## NiCoZr2Sb2 in I-42d
r2SCAN results
cell volume: 451.7 Å³
number of atoms in the cell: 24
volume per atom: 18.82 Å³

## PdNi4Co5Fe2 in C2/m
PET-OMat-S (machine-learned potential) results
unit-cell volume: 273.8 Å³
number of atoms in the cell: 24

## TaIrGe in F-43m
r2SCAN results
cell volume V (Z = 4): 214.6 Å³

## PdNb3 in Pm-3n
r2SCAN results
unit-cell volume (8 atoms): 138.6 Å³

## Ga2PSb in R3m
BEEF-vdW results
volume of the unit cell (hexagonal axes): 615.4 Å³
number of formula units Z: 6

## CdPb2Se3 in C2/m
r2SCAN results
unit cell volume: 327.8 Å³
number of atoms in the cell: 12

## GaInPAs in Pmm2
PET-OMat-S (machine-learned potential) results
cell volume V: 100.3 Å³
number of formula units Z: 1

## Bi3Ag5Sr in P3
r2SCAN results
unit cell volume (Z = 8): 1845 Å³

## half-Heusler MgPdSb in F-43m
PET-OMAD-S (machine-learned potential) results
unit cell volume: 246.1 Å³
number of formula units Z: 4

## TiS2 in P63/mmc
r2SCAN+D3(BJ) results
cell volume (6 atoms): 115.4 Å³

## CO2Br2 in C2/m
r2SCAN+rVV10 results
unit cell volume: 245.5 Å³
number of formula units Z: 2

## GaNb3HfC3 in R3m
r2SCAN results
cell volume V (hexagonal axes, Z = 3): 317.0 Å³

## ZnAgTe2 in I-42d
r2SCAN results
unit cell volume: 475.1 Å³
number of formula units Z: 4

## MoW2TaB4 in Pmm2
r2SCAN results
unit-cell volume (8 atoms): 84.32 Å³

## In6AsP2Sb3 in C2/m
HISS results
unit-cell volume (24 atoms): 581.8 Å³

## PtPdBa2 in Fm-3m
PBE results
cell volume V: 463.2 Å³
number of formula units Z: 4